DFT results

Cr1 Li2 O3 [Cmc2₁, orthorhombic] was studied in harmonic phonons (r2SCAN+U, with PBEsol+U's Born charges), where its r2SCAN+U vibrational entropy S_vib at 298 K equals 96.0 J/(mol K), its harmonic lattice specific heat at T = 298 K at the r²SCAN+U level equals 108.0 J/(mol K), its r2SCAN+U frequency of the lowest cell-doubling zone-boundary phonon (imaginary modes listed as negative) equals 100 cm-1, its ratio of upper to lower edge of the lowest phonon band gap (r2SCAN+U, 1 if no gap) equals 1.06, its ω_max(Γ) (r2SCAN+U, no LO-TO splitting) equals 831 cm-1 and its imaginary soft-mode frequency from r2SCAN with a Hubbard U correction (most negative value, 0 if none) equals 0 cm-1.